Calculated properties

InDyI₃Br (P2₁/c, #14)
functional: r2SCAN+rVV10
pressure derivative of the average refractive index (dn/dP): 103.32 10⁻³ per GPa
maximum stress-optic coefficient: 50.36 per TPa
maximum M2 (longitudinal acoustic mode): 281.50 10⁻¹⁵ s³/kg
largest Brillouin scattering figure of merit n⁷p²/ρv: 1884.2 10⁻⁹ m² s/kg